compound; space group; functional; remark; result
InSbS3; #12; PET-OMAD-S+D3(BJ) (machine-learned potential); -; "volume of the conventional unit cell (Z = 4) 447.8 Å³; volume per atom 22.39 Å³"
Cu2Ru2O5; C2; DFT (r2SCAN); -; cell volume (Z = 4) 381.2 Å³
α-Mg3Bi2; P-3m1; MS2; -; conventional cell volume (Z = 1) 137.8 Å³
In4P3Sb; #38; DFT-PBE; -; "unit-cell volume 461.2 Å³; number of formula units Z 2"
MgScPd4Ga2; #166; SevenNet-0 (machine-learned potential); -; "cell volume (hexagonal axes) 383.1 Å³; number of atoms in the cell 24"
ordered Sb2Se1.5Te1.5; #10; DFT (LDA); -; "unit-cell volume 285.1 Å³; number of atoms in the cell 10"
SnSi9; Cc; DFT (r2SCAN); -; "volume of the conventional unit cell 854.4 Å³; number of formula units Z 4"
Y3MoO6; #148; DFT-PBEsol; doubtful: a missing or small moment may come from starting with too little spin, or none; volume of the conventional unit cell (hexagonal axes, 60 atoms) 773.5 Å³